Mo6Ta (space group No. 148) by r2SCAN => partial DOS of Ta 5d states at EF per eV and Ta atom 0.29, partial DOS of Mo 4d states at EF per eV and Mo atom 0.44
Zn5Cu5Sr2 (space group No. 47) by r2SCAN => partial DOS of Sr 4d states at EF per eV and Sr atom 0.71, partial DOS of Cu 3d states at EF per eV and Cu atom 0.078, partial DOS of Zn 3d states at EF per eV and Zn atom 0.011
Y6Ge2PS3 (space group C2/m) by r2SCAN => partial DOS of Y 4d states at EF per eV and Y atom 0.27, partial DOS of Ge 4s states at EF per eV and Ge atom 0.001, partial DOS of Ge 4p states at EF per eV and Ge atom 0.13, partial DOS of P 3p states at EF per eV and P atom 0.048, partial DOS of S 3p states at EF per eV and S atom 0.041
PtV2C (space group No. 166) by r2SCAN => partial DOS of V 3d states at EF per eV and V atom 0.80, partial DOS of Pt 5d states at EF per eV and Pt atom 0.38, partial DOS of C 2p states at EF per eV and C atom 0.043
Bi2GaIn6 (space group No. 12) by r2SCAN+rVV10 => partial DOS of In 5s states at EF per eV and In atom 0.12, partial DOS of In 5p states at EF per eV and In atom 0.27, partial DOS of Ga 4s states at EF per eV and Ga atom 0.16, partial DOS of Ga 4p states at EF per eV and Ga atom 0.24, partial DOS of Bi 6s states at EF per eV and Bi atom 0.043, partial DOS of Bi 6p states at EF per eV and Bi atom 0.51
SnLa5Te4 (space group No. 87) by r2SCAN+rVV10 => partial DOS of La 5d states at EF per eV and La atom 0.76, partial DOS of La 4f states at EF per eV and La atom 0.16, partial DOS of Sn 5s states at EF per eV and Sn atom 0.005, partial DOS of Sn 5p states at EF per eV and Sn atom 0.19, partial DOS of Te 5s states at EF per eV and Te atom 0.003, partial DOS of Te 5p states at EF per eV and Te atom 0.065
Au3Mg (space group No. 194) by r2SCAN => partial DOS of Au 5d states at EF per eV and Au atom 0.073
Zn2Ba2Si (space group No. 12) by r2SCAN => partial DOS of Ba 5d states at EF per eV and Ba atom 0.78, partial DOS of Zn 3d states at EF per eV and Zn atom 0.008, partial DOS of Si 3p states at EF per eV and Si atom 0.41